DFT results

r2SCAN + SOC gives CsCaIrCl6 in P312 a r2SCAN gap with the coupling of 2.41 eV. Experiment gives GaF3 (rhombohedral, R-3c) a band gap of 9.6 eV. r2SCAN + SOC predicts that gallium(III) fluoride in Cmcm has a r2SCAN gap with the coupling of 6.21 eV. r2SCAN + SOC gives RbMgScO3 in Cmcm a r2SCAN gap with the coupling of 4.83 eV. r2SCAN + SOC gives C15H10BrNO2 in Cc a r2SCAN gap with the coupling of 3.09 eV. r2SCAN + SOC predicts that Na2AgBiBr6 in R3 has a r2SCAN gap with the coupling of 2.02 eV. r2SCAN + SOC gives C6H10N4 in P21/c a r2SCAN gap with the coupling of 2.84 eV. r2SCAN + SOC gives RaZr(PO4)2 in C2/m a r2SCAN gap with the coupling of 4.97 eV. r2SCAN + SOC predicts that PbMgBr4 in P2/m has a r2SCAN gap with the coupling of 2.84 eV. r2SCAN + SOC gives Sr4Mg3F14 in P-62m a r2SCAN gap with the coupling of 7.89 eV. r2SCAN + SOC predicts that C13H16O in Cc has a r2SCAN gap with the coupling of 4.18 eV. r2SCAN + SOC predicts that CuCo4GaSe8 in F-43m has a r2SCAN gap with the coupling of 0.29 eV. r2SCAN + SOC predicts that CsLiHfF6 in P-31c has a r2SCAN gap with the coupling of 7.89 eV.